| compound | space group | system | experimental value | theory | remark | result |
|---|---|---|---|---|---|---|
| orthorhombic HfPtZn₂ | Cmcm | - | - | DFT-r2SCAN | - | bulk modulus 144 GPa |
| rhombohedral KLaS₂ | R3̄m | hydrogen interstitial | - | DFT-HSE06 | - | transition level above valence band (+1/-1) 2.30 eV; transition level below conduction band (+1/-1) 1.19 eV |
| trigonal Ba₃Ge₆O₉N₄ | P3 | - | - | DFT-r2SCAN | - | isochoric specific heat at 298 K 0.388 J/(g K) |
| hexagonal ordered Hf₀.₅Zr₀.₅As | P6̄m2 | - | - | DFT-r2SCAN | - | elastic constant (C11) 189 GPa; elastic constant (C12) 91.5 GPa; elastic constant (C13) 99.1 GPa; elastic constant (C33) 220 GPa; elastic constant (C44) 118 GPa |
| BaGeB2S6 | P1 | holes | - | r²SCAN + spin-orbit coupling | - | Seebeck coefficient at 600 K (doping 1e+18 per cm³) 773 μV/K; Seebeck coefficient at 600 K (doping 1e+19 per cm³) 575 μV/K; Seebeck coefficient at 600 K (doping 1e+20 per cm³) 376 μV/K; Seebeck coefficient at 600 K (doping 1e+21 per cm³) 176 μV/K |
| cubic ordered Hf₀.₅Ti₀.₅Ni₂ | F4̄3m | - | - | DFT-r2SCAN | - | reflectance (450 nm) 57 %; reflectance (550 nm) 67 %; reflectance (633 nm) 70 %; reflectance (650 nm) 71 % |
| Sb2S3 | P21/m | - | Sb2S3 (amorphous, orange): formation enthalpy -36 kcal/mol, or -0.312 eV/atom (298 K) | OFR2 | doubtful: it includes the strain energy of another functional's geometry | energy of formation -0.3 eV per atom |
| Ba2Mg3H10 | C2/m | - | - | r²SCAN shifted to the HSE06 gap | - | refractive index at long wavelengths 1.96; electronic permittivity 3.85; refractive index at 589 nm 2.03; birefringence at long wavelengths 0.015; birefringence at 589 nm 0.018; Abbe number 20 |
| trigonal BaCdO₂ | P3₁21 | - | - | MACE-MPA-0 (machine-learned potential) | - | lowest optical phonon at the zone centre (negative if imaginary) 19.47 cm⁻¹ |
| orthorhombic SrCa₅ | Amm2 | - | - | DFT-r2SCAN | - | energy of formation 0.0 eV per atom |
| monoclinic Y₄GeSb₂Te | P2/m | - | - | r²SCAN+rVV10 | - | mean Bader basin volume (Y) 16.7 Å³; mean Bader basin volume (Ge) 37.2 Å³; mean Bader basin volume (Sb) 41.5 Å³; mean Bader basin volume (Te) 40.0 Å³ |
| monoclinic Pt₂Ag₅ | C2/m | - | - | DFT-r2SCAN | - | mean Bader charge (Pt) -0.38 e; mean Bader charge (Ag) 0.15 e |